## HfMo2N3 in P-6m2
PBEsol results
unit cell volume: 124.7 Å³
number of formula units Z: 2
volume per atom: 10.39 Å³

## Rh7Pt in Fmm2
PET-OMat-S (machine-learned potential) results
unit cell volume (Z = 4): 458.0 Å³

## TaRhIrAl in Pmmm
PBEsol results
volume of the unit cell (Z = 1): 59.05 Å³

## Ho6Ir2Cd in P-6
r2SCAN results
unit cell volume: 229.8 Å³
number of formula units Z: 1

## HfSiO4 in F-43m
MACE-MPA-0 (machine-learned potential) results
cell volume V (Z = 4): 561.5 Å³

## CsFeMo2O8 in P-3m1
r2SCAN+U results
cell volume (24 atoms): 446.6 Å³
volume per atom: 18.61 Å³

## RuPd2Pt6 in Immm
PBEsol results
unit cell volume (18 atoms): 265.0 Å³
volume per atom: 14.72 Å³

## Ag3NiSb3S8 in R-3m
r2SCAN results
unit cell volume (hexagonal axes): 932.0 Å³
number of atoms in the cell: 45
volume per atom: 20.71 Å³

## TiW2O6 in P2_1/c
r2SCAN results
cell volume: 387.4 Å³
number of formula units Z: 4

## scheelite-type NaLaW2O8 in I-4
PBE results
volume of the unit cell (Z = 2): 344.8 Å³

## La3AgO6 in P2/m
r2SCANh results
unit cell volume (10 atoms): 154.1 Å³
volume per atom: 15.41 Å³

## Ba8CuGa2 in C2/m
PBEsol results
cell volume V (Z = 2): 862.3 Å³